Fe10HfLa (space group Pmmm); r2SCAN; energy above hull 135 meV/atom; cohesive energy 4.68 eV/atom; states at Fermi level 0.65 per eV per atom; unenhanced Sommerfeld coefficient 18.4 mJ/(mol K²); density 8.27 g/cm³; formation energy with spin-orbit coupling 0.067 eV/atom